## ZnVMoO4 (C2/c)
DFT (r2SCAN) results
magnetic transition temperature (MFA): 894 K
Curie–Weiss θ: -769 K
width of the magnon spectrum: 252 meV
spin-wave velocity along the fastest direction: 62 km s⁻¹

## FeAlF6 (R-3)
r2SCAN+U results
magnetic transition temperature (MFA): 5.8 K
Curie–Weiss θ: -12 K

## Ni2IrCu (P4/mmm)
DFT (r2SCAN) results
magnetic transition temperature (MFA): 461 K
Curie–Weiss θ: 433 K
width of the magnon spectrum: 679 meV

## MoIr2Al8 (Immm)
DFT (r2SCAN) results
magnetic transition temperature (MFA): 225 K
Curie–Weiss θ: 225 K

## Ba3Hf2VO9 (C2/m)
r2SCAN+U results
magnetic transition temperature (MFA): 21 K
Curie–Weiss θ: -22 K

## SrMnF5 (C2/c)
r2SCAN+U results
magnetic transition temperature (MFA): 55 K
Curie–Weiss θ: -54 K
width of the magnon spectrum: 7.2 meV
spin-wave velocity along the fastest direction: 4.0 km s⁻¹
magnon velocity (minimum): 0.06 km s⁻¹

## Ba2FeSe3 (Pnma)
DFT (r2SCAN) results
magnetic transition temperature (MFA): 116 K
Curie–Weiss θ: -145 K